| Crystal | Symmetry | measured | Theory | Result |
|---|---|---|---|---|
| antimonselite (diantimony triselenide) | - | Debye temperature = 240 K (orthorhombic) | r2SCAN+rVV10 | bulk/shear modulus ratio 2.10; longitudinal sound velocity 2.51 km/s; shear wave velocity 1.35 km/s; Debye sound velocity v_D 1.51 km/s; Θ_D 145 K; minimum lattice thermal conductivity κ_min 0.30 W/(m K) |
| orthorhombic Ca5ScAu6 | Cmmm, No. 65 | - | r2SCAN | abs. cross section per particle volume (small sphere in water, 400–700 nm) 36 μm²/μm³; abs. cross section per particle volume (small sphere in water, 700–1350 nm) 5.7 μm²/μm³ |
| monoclinic PbSnS2 | Cm, No. 8 | - | LDA | atomic volume 24.8 Å^3/atom |
| SrYZn2Si2 | P-3m1 | - | HSE06 | calculated E_gap 0.00 eV |
| tetragonal YHfRuIr | I4/mmm, No. 139 | - | HSEsol | N(E) within ~0.4 eV of E_F 0.278 states/eV per atom; alloy formation enthalpy from the P4/mmm parent compounds YHfIr2 and YHfRu2 -45.23 meV atom⁻¹ |
| cubic TbHg(100)/orthorhombic SrCaGe(100) junction | - | - | r2SCAN+rVV10 | shortest nearest-neighbour distance across the interface 2.76 Å; interface dipole (ID) 2.16 eV |
| lime (CaO) | - | bulk modulus = 114 GPa (rocksalt, adiabatic) | r2SCAN, Reuss's bound at 300 K | compression modulus 111 GPa |
| monoclinic Rb2UO2S2 | C2/m, No. 12 | - | r2SCAN+rVV10 | energy above the convex hull 0.0 meV atom⁻¹; cohesive energy per atom 5.10 eV atom⁻¹; crystal density 4.90 g/cc; energy of formation including the spin-orbit interaction -2.328 eV atom⁻¹ |